Calculated properties

Crystal  Symmetry  Theory  Remark  Result
tetragonal AuI(001) covered by monoclinic Hf$_{2}$Te(001)  -  r²SCAN+rVV10  this method failed a lab check: work of separation  interface separation energy 0.48 J m⁻²
tetragonal K-Au-Sn compound KAu$_{4}$Sn$_{2}$  I$\bar{4}$c2, No. 120  r²SCAN  -  width of the hyperbolic frequency range 0.00 eV; average imaginary part of the interband relative permittivity (800–2500 nm) 21